Sc4SSe3Te2 in R3m, no. 160 | r²SCAN | hole mass (harmonic mean over directions) 0.474 m_e
Ag2MnSiSe4 in I-4, no. 82 | PET-OMat-S (machine-learned potential) | bulk modulus 50 GPa
LiBaB9O15 in R-3c, no. 167 | r²SCAN0 | calculated band gap 8.45 eV
Rb2PuSi3O9 in P63/m, no. 176 | r²SCAN | mean electron effective mass 16.00 electron masses
Sr8CuN2 in C2/m, no. 12 | r²SCAN+rVV10 | elastic constant (C11) 18.3 GPa | elastic constant (C12) 13.2 GPa | elastic constant (C13) 7.0 GPa | elastic constant (C22) 13.7 GPa | elastic constant (C23) 9.5 GPa | elastic constant (C33) 16.3 GPa
Fm-3m GeTe(111) deposited on I41/a CaZnF4(112) | r²SCAN+rVV10 | work of separation 0.346 J/m² | shortest distance across 2.19 Å | interface dipole -0.166 eV
Bi2SeS2 in R-3m, no. 166, mobile electrons | HSE06 with spin–orbit coupling | Seebeck coefficient at 600 K (doping 1e+18 per cm³) -421 μV/K | Seebeck coefficient at 600 K (doping 1e+19 per cm³) -237 μV/K | Seebeck coefficient at 600 K (doping 1e+20 per cm³) -90 μV/K
Ti3NbGe2 in Pmm2, no. 25 | PET-MAD, harmonic, on a structure that the potential relaxed and DFT didn't | lowest optical phonon at Γ (negative if imaginary) by a learned potential 88 cm⁻¹ | highest phonon at Γ without the LO shift by a learned potential 329 cm⁻¹ | lowest phonon among the waves that double the cell (negative if imaginary) by a learned potential 46 cm⁻¹ | most imaginary phonon (negative, or 0 if there is none) by a learned potential 0 cm⁻¹ | top of the phonon spectrum by a learned potential 361 cm⁻¹ | mean phonon frequency by a learned potential 204 cm⁻¹